Computed values

At the r²SCAN level, PaCl4 in I41/amd shows a unit-cell volume (20 atoms) of 534.2 Å³. At the r²SCAN level, Rh₄Cr in I4/m, no. 87 shows a unit-cell volume (Z = 2) of 137.0 Å³ and a volume per atom of 13.70 Å³. At the GGA-PBEsol level, Sn₃Rh₄Nb₄Sb in P4̄3m, no. 215 shows a unit-cell volume of 230.4 Å³ and a number of formula units Z of 1. According to HSE, Au₃La₃SbAs₂H₃ in R3, no. 146 has a unit-cell volume (hexagonal axes) of 699.5 Å³, a number of atoms in the cell of 36 and a volume per atom of 19.43 Å³. At the LDA level, MgCN2 in R-3m shows a unit-cell volume (hexagonal axes, 12 atoms) of 127.5 Å³. At the r²SCAN level, MoU₂B₆ in Pbam, no. 55 shows a unit-cell volume of 391.7 Å³ and a number of formula units Z of 4. According to GGA-PBEsol, SrCd2Sb2 in P-3m1 has a unit-cell volume (5 atoms) of 148.1 Å³ and a volume per atom of 29.61 Å³. At the revTPSS level, wurtzite zinc(II) oxide in P6₃mc, no. 186 shows a unit-cell volume of 47.85 Å³, a number of atoms in the cell of 4 and a volume per atom of 11.96 Å³. At the GGA-PBE level, WTaCO in P3m1, no. 156 shows a unit-cell volume (4 atoms) of 51.51 Å³. According to r²SCAN, PbSiO3 in Pna21 has a unit-cell volume (Z = 4) of 321.0 Å³ and a volume per atom of 16.05 Å³. According to GGA-PBE, TiCoP in Pnma has a unit-cell volume of 146.5 Å³, a number of atoms in the cell of 12 and a volume per atom of 12.21 Å³. According to r²SCAN, GaFe₂Mn in Immm, no. 71 has a unit-cell volume (8 atoms) of 102.5 Å³. According to HSE, Zn₄BeSe₅ in I4̄, no. 82 has a unit-cell volume of 435.0 Å³ and a number of atoms in the cell of 20. At the LDA level, CuBa₂O₂F₂ in I4/mmm, no. 139 shows a unit-cell volume of 212.7 Å³ and a number of atoms in the cell of 14. At the GGA-PBEsol level, PtCoFe in I4mm, no. 107 shows a unit-cell volume of 74.52 Å³ and a number of atoms in the cell of 6. According to r²SCAN, In₄Si in R3̄m, no. 166 has a unit-cell volume (hexagonal axes, Z = 3) of 392.4 Å³. According to r²SCAN, Pt₄RbO₈ in R3̄m, no. 166 has a unit-cell volume (hexagonal axes) of 681.7 Å³ and a number of atoms in the cell of 39. According to r²SCAN, HfTiV2Mo8 in Pmm2 has a unit-cell volume of 200.9 Å³ and a number of formula units Z of 1. At the r²SCAN level, Al₈Ir₄V₃ in Pm3̄m, no. 221 shows a unit-cell volume (Z = 1) of 217.3 Å³ and a volume per atom of 14.49 Å³. According to GGA-PBEsol, InGa₂P₂As in Imm2, no. 44 has a unit-cell volume of 270.5 Å³, a number of formula units Z of 2 and a volume per atom of 22.55 Å³. According to r²SCAN, V2Mo2O11 in Cm has a unit-cell volume of 432.6 Å³ and a number of formula units Z of 2. At the rigid-ion Morse (force field) level, CoBaO₂ in P3₁21, no. 152 shows a unit-cell volume of 207.5 Å³ and a number of formula units Z of 3. According to MACE-MPA-0 (machine-learned potential), Ga₂PbO₄ in Ama2, no. 40 has a unit-cell volume (28 atoms) of 445.1 Å³. According to r²SCAN, hexagonal zirconium ruthenium phosphide has a unit-cell volume of 137.0 Å³, a number of formula units Z of 3 and a volume per atom of 15.22 Å³.